First-principles data

DFT (r2SCAN) predicts that cubic BiPtSe (#198) has a Bi RMS displacement per axis at 0 K of 0.032 angstrom, a Pt RMS displacement per axis at 0 K of 0.033 angstrom and a Se RMS displacement per axis at 0 K of 0.041 angstrom. DFT (r2SCAN) predicts that trigonal SrMnRhO6 (#149) has a Sr RMS displacement per axis at 0 K of 0.042 angstrom, a Mn RMS displacement per axis at 0 K of 0.038 angstrom, a Rh RMS displacement per axis at 0 K of 0.032 angstrom and an O RMS displacement per axis at 0 K of 0.057 angstrom. DFT (r2SCAN) gives Li10B14O25Cl2 (F23) a Li RMS displacement per axis at 0 K of 0.088 angstrom, a B RMS displacement per axis at 0 K of 0.051 angstrom, an O RMS displacement per axis at 0 K of 0.051 angstrom and a Cl RMS displacement per axis at 0 K of 0.056 angstrom. DFT (r2SCAN) gives tetragonal Mn3Ni2 (#123) a Mn RMS displacement per axis at 0 K of 0.042 angstrom and a Ni RMS displacement per axis at 0 K of 0.040 angstrom. r2SCAN+rVV10 gives Sr3AlSb3 (Cmce) a Sr RMS displacement per axis at 0 K of 0.047 angstrom, an Al RMS displacement per axis at 0 K of 0.054 angstrom and a Sb RMS displacement per axis at 0 K of 0.041 angstrom. r2SCAN+rVV10 predicts that Na2CdTeS (P3m1) has a Na RMS displacement per axis at 0 K of 0.075 angstrom, a Cd RMS displacement per axis at 0 K of 0.046 angstrom, a Te RMS displacement per axis at 0 K of 0.042 angstrom and a S RMS displacement per axis at 0 K of 0.058 angstrom. DFT (r2SCAN) gives orthorhombic Ba3CrO6 (#36) a Ba RMS displacement per axis at 0 K of 0.041 angstrom, a Cr RMS displacement per axis at 0 K of 0.046 angstrom and an O RMS displacement per axis at 0 K of 0.072 angstrom. DFT (r2SCAN) gives K2Mo2O7 (P-1) a K RMS displacement per axis at 0 K of 0.065 angstrom, a Mo RMS displacement per axis at 0 K of 0.039 angstrom and an O RMS displacement per axis at 0 K of 0.067 angstrom. DFT (r2SCAN) gives orthorhombic calcium zinc oxysulfide (#36) a Ca RMS displacement per axis at 0 K of 0.050 angstrom, a Zn RMS displacement per axis at 0 K of 0.045 angstrom, an O RMS displacement per axis at 0 K of 0.057 angstrom and a S RMS displacement per axis at 0 K of 0.051 angstrom. DFT (r2SCAN) predicts that LaAg2Si2 (I4/mmm) has a La RMS displacement per axis at 0 K of 0.035 angstrom, an Ag RMS displacement per axis at 0 K of 0.041 angstrom and a Si RMS displacement per axis at 0 K of 0.051 angstrom. r2SCAN+U gives MgCoF4 (I41md) a Mg RMS displacement per axis at 0 K of 0.050 angstrom, a Co RMS displacement per axis at 0 K of 0.041 angstrom and a F RMS displacement per axis at 0 K of 0.061 angstrom. DFT (r2SCAN) gives Dy2Pd2Cd (P4/mbm) a Dy RMS displacement per axis at 0 K of 0.037 angstrom, a Pd RMS displacement per axis at 0 K of 0.043 angstrom and a Cd RMS displacement per axis at 0 K of 0.045 angstrom.